Na2CeCu2Se4 (#12) by HSE06 → calculated lowest direct bandgap 1.18 eV, calculated band gap in the presence of spin-orbit coupling 0.92 eV, calculated SOC-corrected minimum direct gap 1.09 eV
BaGeS$_{3}$ (P2$_{1}$/c, no. 14) by r2SCAN+rVV10 → energy above hull (E$_{hull}$) 34 meV atom⁻¹, energy of cohesion 4.42 eV per atom, volumetric mass density 3.87 g/cm3 [experiment: BaGeS3 (orthorhombic): density = 3.8 g/cm³]
GeMnTa$_{4}$ (P4/mcc, no. 124) by r²SCAN → ρλ along the worst axis 32.9 ×10⁻¹⁶ Ω m²
MoTe$_{4}$W (P$\bar{6}$m2, no. 187), m/n superlattice, m = 1, n = 1 by r2SCAN+rVV10+SOC → electron band mass 0.47 m_0